r²SCAN predicts that NaMg4As3O12 in No. 122 has a magnetic moment of 0.00 μB per formula unit. PBEsol predicts that Ga4Ir3Co in No. 229 has a magnetic moment of 0.43 μB per formula unit. r²SCAN+rVV10 predicts that Mn2CrI6 in No. 12 (remark: other calculations of this phase find no net moment) has a magnetic moment of 14.00 μB per formula unit. PBE+D3(BJ) gives vanadium(IV) selenide (VSe2) in No. 164 (remark: not the ground state) a magnetic moment of 0.47 μB per formula unit. r²SCAN predicts that Zr3Y4O12 in No. 1 has a magnetic moment of 0.00 μB per formula unit. r²SCAN predicts that Cu7NaSb8F48 in No. 225 (remark: the magnetic order is undecided) has a magnetic moment of 0.22 μB per formula unit. r²SCAN predicts that Ga2FeMn in No. 119 has a magnetic moment of 5.54 μB per formula unit. optB86b-vdW predicts that Ga8P8PoSe31 in P1 has a magnetic moment of 0.00 μB per formula unit.